DFT results

When Al2Pd8Pt (C2/m, #12) is calculated with r²SCAN, the average Bader charge of Pd is -0.36 e, the average Bader charge of Pt is -0.87 e and the average Bader charge of Al is 1.87 e.
When orange mercury(II) iodide (I4_1/amd, #141) is calculated with r²SCAN+rVV10, the average Bader charge of Hg is 0.44 e and the average Bader charge of I is -0.22 e.
We ran r²SCAN+rVV10 on nickel phosphorus triselenide (NiPSe3) (R-3, #148) and found that its average Bader charge of Ni is 0.68 e, its average Bader charge of P is 0.38 e and its average Bader charge of Se is -0.35 e.
We ran r²SCAN on RuTaZr (Cmcm, #63) and found that its average Bader charge of Zr is 1.43 e, its average Bader charge of Ta is 0.16 e and its average Bader charge of Ru is -1.59 e.
When BaCuPaSe4 (P21/m) is calculated with r²SCAN+rVV10, the average Bader charge of Ba is 1.47 e, the average Bader charge of Cu is 0.34 e, the average Bader charge of Pa is 2.14 e and the average Bader charge of Se is -0.99 e.
When chalcopyrite CdSb2Si is calculated with r²SCAN+rVV10, the average Bader charge of Cd is 0.33 e, the average Bader charge of Si is 0.21 e and the average Bader charge of Sb is -0.27 e.
When BaSr2BiN (P4/mmm) is calculated with r²SCAN+rVV10, the average Bader charge of Ba is 1.21 e, the average Bader charge of Sr is 1.37 e, the average Bader charge of Bi is -1.96 e and the average Bader charge of N is -1.99 e.
We ran r²SCAN on Ni4RhSc5 (P4/mmm, #123) and found that its average Bader charge of Sc is 1.50 e, its average Bader charge of Ni is -1.47 e and its average Bader charge of Rh is -1.63 e.
When AuCoLa6Ru2 (R3, #146) is calculated with r²SCAN, the average Bader charge of La is 1.05 e, the average Bader charge of Co is -1.44 e, the average Bader charge of Ru is -1.70 e and the average Bader charge of Au is -1.44 e.
We ran r²SCAN on CuNi2Sn (Pmmn, #59) and found that its average Bader charge of Ni is -0.21 e, its average Bader charge of Cu is -0.01 e and its average Bader charge of Sn is 0.44 e.
When F12Mg3Rb2Sc (R-3m, #166) is calculated with r²SCAN, the average Bader charge of Rb is 0.94 e, the average Bader charge of Mg is 1.79 e, the average Bader charge of Sc is 2.25 e and the average Bader charge of F is -0.79 e.
We ran r²SCAN+rVV10 on C12H12NaO12Yb (C222_1, #20) and found that its average Bader charge of Na is 0.91 e, its average Bader charge of Yb is 2.26 e, its average Bader charge of H is 0.36 e, its average Bader charge of C is 0.64 e and its average Bader charge of O is -1.27 e.
We ran r²SCAN+rVV10 on C7H6BrNO (P2_12_12_1, #19) and found that its average Bader charge of C is 0.08 e, its average Bader charge of H is 0.17 e, its average Bader charge of O is -0.79 e, its average Bader charge of N is -0.68 e and its average Bader charge of Br is -0.10 e.
We ran r²SCAN on Ag2AsCuO4 (P1, #1) and found that its average Bader charge of Ag is 0.58 e, its average Bader charge of Cu is 0.83 e, its average Bader charge of As is 2.75 e and its average Bader charge of O is -1.19 e.
When chromium antimony trisulfide (CrSbS3) (P2_1/m, #11) is calculated with r²SCAN+rVV10, the average Bader charge of Cr is 1.38 e, the average Bader charge of Sb is 1.26 e and the average Bader charge of S is -0.88 e.
When MnAu3 (P63/mmc) is calculated with r²SCAN, the average Bader charge of Mn is 1.10 e and the average Bader charge of Au is -0.37 e.